{"formula": "trigonal Rh₂PtGa₂", "sg": "P-3m1", "xc": "r2SCAN meta-GGA", "C11 [GPa]": 278, "C12 [GPa]": 152, "C13 [GPa]": 132, "C33 [GPa]": 270, "C44 [GPa]": 51.0, "C14 [GPa]": -9.5}
{"formula": "YbNiO₃ perovskite", "sg": "P2₁/c", "xc": "r2SCAN+U", "C44 [GPa]": 108, "C55 [GPa]": 67.1, "C66 [GPa]": 98.8, "C15 [GPa]": 0.3, "C25 [GPa]": -5.5, "C35 [GPa]": 5.2}
{"formula": "La3YS4", "sg": "C2/m", "xc": "r2SCAN meta-GGA", "C11 [GPa]": 124, "C12 [GPa]": 80.5, "C13 [GPa]": 57.1, "C22 [GPa]": 139, "C23 [GPa]": 38.9, "C33 [GPa]": 167}
{"formula": "NaEuAsS4", "sg": "Ama2", "xc": "r2SCAN meta-GGA", "C11 [GPa]": 53.7, "C12 [GPa]": 15.9, "C13 [GPa]": 28.1, "C22 [GPa]": 55.1, "C23 [GPa]": 17.2, "C33 [GPa]": 63.8}